Simulation summary

compound & space group & functional & threshold energy for direct absorption of 1 per micrometer [eV] & calculated absorption onset energy minus bandgap [eV] & threshold energy for direct absorption of 10 per micrometer [eV] & α$_{direct}$ at λ = 589 nm [per μm] & theoretical maximum power conversion efficiency of a 0.5 μm thick solar cell from direct absorption [%] \\
\hline
AuPa(PO$_{4}$)$_{2}$ & C2/m & r2SCAN shifted to the HSE06 gap & 3.13 & 0.11 & 3.61 & 0.00 & 2.7 \\
SrYF$_{5}$ & P4/mmm & r2SCAN shifted to the HSE06 gap & 9.12 & 0.53 & 9.47 & 0.00 & 0.0 \\
SrV$_{3}$O$_{7}$ & Pmmn & r2SCAN+U shifted to the HSE06 gap & 3.87 & 0.13 & 6.43 & 0.00 & 0.1 \\
CeAgO(AsO$_{4}$) & C2/c & r2SCAN shifted to the HSE06 gap & 3.47 & 0.20 & 3.58 & 0.00 & 1.5 \\
Rb$_{2}$KUCl$_{6}$ & C2/m & r2SCAN+U shifted to the HSE06 gap & 3.18 & 0.35 & 3.37 & 0.00 & 2.3 \\
KNiIrF$_{6}$ & Imma & r2SCAN+U shifted to the HSE06 gap & 4.24 & 0.25 & 4.79 & 0.00 & 0.0 \\
RbNiInCl6 & P312 & r2SCAN+U+rVV10 shifted to the HSE06 gap & 5.00 & 0.35 & 5.06 & 0.00 & 0.0 \\
Sr$_{2}$HTeF & I$\bar{4}$m2 & r2SCAN shifted to the HSE06 gap & 3.11 & 0.37 & 3.97 & 0.00 & 3.1 \\
C8H10CdClN5O2S2 & P21 & r2SCAN+rVV10 shifted to the HSE06 gap & 3.31 & 0.04 & 3.51 & 0.00 & 2.2 \\
SrO & P63/mmc & r2SCAN shifted to the HSE06 gap & 4.85 & 0.16 & 5.23 & 0.00 & 0.0 \\
CuHg2NiF8 & P-1 & r2SCAN+U shifted to the HSE06 gap & 3.51 & 0.33 & 4.68 & 0.00 & 1.2 \\
CaK$_{2}$RbI$_{5}$ & Immm & r2SCAN+rVV10 shifted to the HSE06 gap & 4.67 & 0.41 & 5.32 & 0.00 & 0.0 \\
C19H16AuClN2 & Cc & r2SCAN+rVV10 shifted to the HSE06 gap & 3.94 & 0.25 & 3.97 & 0.00 & 0.1 \\
Cs$_{3}$MgCd$_{2}$Cl$_{9}$ & P$\bar{3}$m1 & r2SCAN+rVV10 shifted to the HSE06 gap & 4.30 & 0.30 & 6.53 & 0.00 & 0.0 \\
Ba4Te3Br2 & C2/m & r2SCAN+rVV10 shifted to the HSE06 gap & 3.08 & 0.21 & 3.51 & 0.00 & 3.4 \\
CsSrBrCl$_{2}$ & P4/mmm & r2SCAN+rVV10 shifted to the HSE06 gap & 6.21 & 0.23 & 6.97 & 0.00 & 0.0 \\